DFT results

We ran r2SCANh on BiTiTaO6 (space group Pna21, orthorhombic) and found that its net magnetic moment is 0.00 μB/formula unit.